Q: What does OFR2 give for WRh2Ni in I4/mmm?
A: The E<sub>form</sub> is -0.2 eV/atom.

Q: What does r²SCAN give for Li<sub>2</sub>LaIrH<sub>8</sub> in P-3?
A: The E<sub>form</sub> is -0.6 eV/atom.

Q: What does r²SCAN give for Mn4Fe3Ga2 in P-1?
A: The E<sub>form</sub> is -0.1 eV/atom.

Task: estimate the r²SCAN result for TiTaPt<sub>2</sub>AlCu<sub>3</sub> in Pmm2.
Answer: E<sub>form</sub> -0.4 eV/atom

Task: estimate the SCAN result for BaTiIrGa in F-43m.
Answer: E<sub>form</sub> 0.1 eV/atom

Task: estimate the GGA-PBEsol result for HfMnGa in I4mm.
Answer: E<sub>form</sub> -0.2 eV/atom

Q: What does r²SCAN give for NaCaBiO<sub>3</sub> in C2/c?
A: The E<sub>form</sub> is -2.0 eV/atom.

Task: estimate the r2SCAN+rVV10 result for NiMnFeTe<sub>3</sub> in P2<sub>1</sub>/m.
Answer: E<sub>form</sub> -0.3 eV/atom

In the lab, Al2Si2O7 (phase not stated) shows a formation enthalpy of -767.5 kcal/mol (298 K).
Q: What does r²SCAN give for Al<sub>2</sub>Si<sub>2</sub>O<sub>7</sub> in Fdd2?
A: The E<sub>form</sub> is -3.1 eV/atom.

Q: What does HSE give for RbGaBiH in P3m1?
A: The E<sub>form</sub> is -0.3 eV/atom.

Q: What does r²SCAN give for MnCo<sub>6</sub>Al<sub>5</sub> in Cmmm?
A: The E<sub>form</sub> is -0.5 eV/atom.

Q: What does mBEEF give for LaYNi<sub>4</sub>Si<sub>4</sub> in Cmmm (remark: doubtful: it includes the strain energy of another functional's geometry)?
A: The E<sub>form</sub> is -0.8 eV/atom.

Task: estimate the GGA-PBEsol result for Co<sub>2</sub>Al<sub>3</sub> in I4/mmm.
Answer: E<sub>form</sub> -0.5 eV/atom

Q: What does r²SCAN give for Ta<sub>2</sub>PtC in P6<sub>3</sub>/mmc?
A: The E<sub>form</sub> is -0.7 eV/atom.

Q: What does r²SCAN give for Fe<sub>2</sub>Co<sub>3</sub>Zn in Cmmm?
A: The E<sub>form</sub> is -0.1 eV/atom.

Q: What does r²SCAN give for Mg<sub>3</sub>Co<sub>2</sub>Si in Fd-3m?
A: The E<sub>form</sub> is -0.2 eV/atom.

In the lab, Zr2Si (CuAl2 type, I4/mcm) shows a formation enthalpy of -50 kcal/mol (298 K).
Q: What does r²SCAN give for Zr<sub>2</sub>Si (dizirconium silicide) in I4/mmm?
A: The E<sub>form</sub> is -0.7 eV/atom.

Q: What does r²SCAN give for Fe<sub>3</sub>Ta<sub>2</sub>Se<sub>8</sub> in Pbam?
A: The E<sub>form</sub> is -0.6 eV/atom.

Q: What does r2SCAN+D3(BJ) give for C<sub>22</sub>H<sub>24</sub>Se<sub>4</sub> in P-1?
A: The E<sub>form</sub> is 0.0 eV/atom.

Task: estimate the r2SCAN+rVV10 result for C<sub>22</sub>H<sub>32</sub>N<sub>2</sub>O<sub>11</sub> in P1.
Answer: E<sub>form</sub> -0.5 eV/atom

Task: estimate the r²SCAN result for SrBiO(AsO<sub>4</sub>) in P-1.
Answer: E<sub>form</sub> -2.0 eV/atom

Task: estimate the optB86b-vdW result for MnFe<sub>2</sub>Al in I4/mmm (remark: doubtful: it includes the strain energy of another functional's geometry).
Answer: E<sub>form</sub> -0.2 eV/atom

Q: What does r²SCAN give for SrRh<sub>2</sub>Sb<sub>2</sub> in P4/nmm?
A: The E<sub>form</sub> is -0.8 eV/atom.

Q: What does r2SCAN+rVV10 give for C<sub>4</sub>H<sub>10</sub>O<sub>3</sub>S in P2<sub>1</sub>/c?
A: The E<sub>form</sub> is -0.4 eV/atom.